DFT results

La2Se3 [P21/m], (110) surface, 11.3 Å film | PBEsol | surface electron affinity: 4.30 eV
Ba2 Cd1 H6 O16 P4 [No. 14], (011) surface, top layer H (out of BaHO2), then BaO2 (out of BaHO2) and HO, from the bulk band edges | r2SCAN | surface electron affinity: 1.05 eV
CoSnTeO6 [P-31c], (10-12) surface, ending in 2 O over O, from the bulk band edges | r2SCAN+U | surface electron affinity: 5.54 eV
C1 Ga1 N5 Sr4 [No. 14], (010) surface, top layer half a plane of Sr, then Sr, from the bulk band edges | HSE06 | surface electron affinity: -0.10 eV
C9H7BrCuN3O2 [P-1], (103) surface, ending in 2 H over CuH, from the bulk band edges | r2SCAN+rVV10 | surface electron affinity: 3.30 eV
Mn1 O6 Sr2 Te1 [No. 87], (001) surface, top layer half a plane of Sr, then O, from the bulk band edges | HSE06 | surface electron affinity: 1.12 eV
Ge1 Hf3 O8 [No. 215], (111) surface, top layer 3 O, then O, from the bulk band edges | r2SCAN | surface electron affinity: 3.26 eV
Ba1 N2 V1 [No. 64], (021) surface, top layer VN2, then BaV, from the bulk band edges | r2SCAN | surface electron affinity: 2.63 eV
Hg1 Mg2 Te3 [No. 9], (33-1) surface, top layer Hg1 Mg2 Te3, then Hg1 Mg2 Te3, from the bulk band edges | r2SCAN+rVV10 | surface electron affinity: 4.03 eV
B1 F1 H4 N1 O4 P1 [No. 198], (110) surface, top layer H, then H, half a plane of N2O2, 3 H and NH2BPO2F, from the bulk band edges | r2SCAN | surface electron affinity: 1.30 eV
Ba3 Cu2 O10 Pt1 Y2 [No. 12], (001) surface, top layer half a plane of O, then O, from the bulk band edges | HSE06 | surface electron affinity: 2.65 eV
As1 Ru1 Se1 [No. 14], (110) surface, 8.2 Å thick layer | LDA | surface electron affinity: 5.07 eV
I1 Li1 O4 [No. 14], (10-1) surface, top layer half a plane of O, then half a plane of O, O, O, I, 2 Li, I, O, O, 2 O, 2 O and O, from the bulk band edges | HSE06 | surface electron affinity: 6.06 eV
C3NH5I, nanosheet, using the C3NH5Br cell parameters | PBEsol | electron affinity: 2.84 eV
Al1 K1 O4 Si1 [No. 159], (11-20) surface, top layer O, then KAlSiO, from the bulk band edges | r2SCAN | surface electron affinity: 2.82 eV
Cd5 S4 Se1 [No. 160], (11-20) surface, top layer Cd5 S4 Se1, then Cd5 S4 Se1, from the bulk band edges | r2SCAN+rVV10 | surface electron affinity: 4.86 eV
As1 Gd1 O1 Zn1 [No. 129], (102) surface, top layer ZnO, then As, from the bulk band edges | HSE06 | surface electron affinity: 2.54 eV
BeCN2 [I-4m2], (100) surface, 14.8 Å film | WC | surface electron affinity: 2.28 eV
Be5Te3Se2 [I-4m2], (100) surface, ending in Be5Te3Se2 over Be5Te3Se2, from the bulk band edges | HSE06 | surface electron affinity: 3.08 eV
Mo3 O14 P2 Sr1 [No. 11], (10-1) surface, top layer O, then MoO3, from the bulk band edges | HSE06 | surface electron affinity: 3.77 eV
LuBiO4 [P2/c], (001) surface, 10.8 Å film | vdW-DF2 | surface electron affinity: 6.59 eV
Ag1 Cl1 [No. 160], (11-20) surface, 8.4 Å thick layer | PBEsol | surface electron affinity: 4.71 eV [lab value: Ag1 Cl1 (Fm-3m): surface electron affinity = 3 eV]
Ca2YSbO6 [R-3], (11-20) surface, ending in O over O and O, from the bulk band edges | HSE06 | surface electron affinity: 1.27 eV
Li2 Na2 Np1 O5 [No. 8], (010) surface, 9.0 Å thick layer | HSE06 | surface electron affinity: 1.73 eV